Simulation summary

KNaNiF4 (I4mm)
functional: rev-vdW-DF2+U
remark: another spin order may be lower
total magnetic moment per formula unit: 2.00 μB

Y2SI2 (R-3m)
functional: r2SCAN+rVV10
total magnetic moment per formula unit: 0.00 μB

NiCoMn₂ (Pmmm, No. 47)
functional: DFT-PBE
total magnetic moment per formula unit: 0.08 μB

Al₅Ga₃Cd₄S₁₆ (I-4, No. 82)
functional: r2SCANh
total magnetic moment per formula unit: 0.00 μB